Mg2HfTiP2N2 in P-1 by r²SCAN -> volume of the unit cell 118.6 Å³, number of atoms in the cell 8, volume per atom 14.82 Å³
Ti2HfMoC4 in C2/m by r2SCAN+D3(BJ) -> volume of the unit cell 169.4 Å³, number of atoms in the cell 16